First-principles data

Within r2SCAN+rVV10, Bi1 Na1 S1 Se1 (R3m, no. 160) is found to have a VB1–VB2 splitting of 0.52 eV.
Within r2SCAN+rVV10, Br1 Cs4 I3 (Cmmm, no. 65) is found to have a VB1–VB2 splitting of 0.00 eV.
O8 P2 Rb3 Sc1 (P-3m1, no. 164) was studied in DFT (r2SCAN), where its VB1–VB2 splitting equals 0.00 eV.
Al2 Ba1 Ge1 O6 (C2/c, no. 15) was studied in DFT (r2SCAN), where its VB1–VB2 splitting equals 0.16 eV.
Within DFT (r2SCAN), Co1 Cu1 H6 Na2 (P-3m1, no. 164) is found to have a VB1–VB2 splitting of 0.00 eV.
C11H9N5O6 (P-1, no. 2) was studied in r2SCAN+rVV10, where its VB1–VB2 splitting equals 0.01 eV.
CuPt-ordered InGaAs2 (R3m, no. 160) was studied in r2SCAN+rVV10, where its VB1–VB2 splitting equals 0.00 eV.
Al1 Ba1 Bi1 O4 (P2_1/m, no. 11) was studied in DFT (r2SCAN), where its VB1–VB2 splitting equals 0.00 eV.
Within DFT (r2SCAN), tetragonal HfO2 is found to have a VB1–VB2 splitting of 0.00 eV.
Within DFT (r2SCAN), Ba3 O11 Te4 (P-1, no. 2) is found to have a VB1–VB2 splitting of 0.00 eV.
Ba1 O9 Ti4 (Pmmn, no. 59) was studied in DFT (r2SCAN), where its VB1–VB2 splitting equals 0.00 eV.
Within DFT (r2SCAN), Hg1 S2 Zn1 (Pmn2_1, no. 31) is found to have a VB1–VB2 splitting of 0.20 eV.